DFT results

| Compound | Symmetry | Functional | Result |
|---|---|---|---|
| tetragonal Ba2AgAu4Sb3 | P-4m2 | PET-OMAD-S (machine-learned potential) | unit cell volume (Z = 1) 251.6 Å³ |
| ZrHCl | R-3m | PBE | unit cell volume (hexagonal axes, Z = 6) 306.5 Å³ |
| trigonal Bi4InTe7 | P-3m1 | r²SCAN+rVV10 | cell volume V (Z = 1) 408.4 Å³; volume per atom 34.03 Å³ |
| tetragonal NbCo2Cu | P4/mmm | r2SCAN | volume of the unit cell (Z = 1) 49.00 Å³ |
| monoclinic CoPdPtNi | Pm | PBEsol | cell volume V (Z = 2) 102.1 Å³; volume per atom 12.76 Å³ |
| rhombohedral Mg2SnHg2Te5 | R3m | MACE-MPA-0 (machine-learned potential) | cell volume V (hexagonal axes) 872.3 Å³; number of atoms in the cell 30 |
| monoclinic Ni4SiGe3 | Pm | PET-OMat-S (machine-learned potential) | unit cell volume (8 atoms) 106.1 Å³; volume per atom 13.27 Å³ |
| monoclinic Na2MoO3 | C2/m | r2SCAN | unit cell volume 265.5 Å³; number of atoms in the cell 24; volume per atom 11.06 Å³ |
| tetragonal Hg2SeS | P-4m2 | r²SCAN+D3(BJ) | volume of the unit cell 109.7 Å³; number of atoms in the cell 4 |
| Mn2FeIr2CoGa2 | P-4m2 | PBEsol | conventional cell volume 99.67 Å³; number of atoms in the cell 8 |
| cubic lithium zinc nitride | F-43m | vdW-DF3-opt2 | unit-cell volume (Z = 4) 116.3 Å³; volume per atom 9.690 Å³ |
| trigonal BaEuBe2Si2 | P-3m1 | r2SCAN | conventional cell volume 131.8 Å³; number of atoms in the cell 6 |